Formula  Symmetry  Functional  Remark  Total spin moment per formula unit [μB]
Cs3La2AuS4  P2_1/m  r2SCANh  -  0.00
NaCd3SeI5  Cm  HSE  -  0.00
CrF2  P2_1/c  rVV10  in its own antiferromagnetic order  0.00
GdZr2N3  P-3m1  r²SCAN  -  0.00
Fe10O11  C2  r2SCAN+U+rVV10  -  0.00
WFe4Pb2  Ibam  r²SCAN  -  0.00
TiV3O9  C2/m  r2SCAN+U  the magnetic order is undecided  1.00
Sr2NiReO6  Fm-3m  GGA-PBE  doubtful  0.44
Zr7Mo16SiO64  C2/m  rev-vdW-DF2  -  0.00
NiTe2O5  P-1  r2SCAN+U  -  0.00
DyMn2GeSi  I4mm  r²SCAN  another spin order may be lower  9.25
MgNiZrO4  Pmma  r2SCAN+U  -  0.00
Li2Ti2O5  P2/m  DFT-LDA  -  0.00
Zn2Pb2SbP3  C2  r2SCAN+rVV10  -  0.00
NiAuGa4  P4/mmm  r²SCAN  -  0.00
K4Na2Fe(HF2)3F6  P2  r2SCAN+U  -  5.00
BaHgSiTe4  I-4  r2SCAN+rVV10  -  0.00
Ba2HfTiO6  Fm-3m  r²SCAN  -  0.00
α-Mg3Sb2  -  r²SCAN  -  0.00
FeCo2Ir  Fm-3m  r²SCAN  -  8.06
Bi2MnInO6  P1  r2SCAN+U  -  4.0
MnPtNi6  P4/mmm  GGA-PBEsol  another spin order may be lower  6.69
Ni3Ag2IrCu9  Cm  HISS  another spin order may be lower  3.09
MoMnP  P-62m  r²SCAN  -  0.00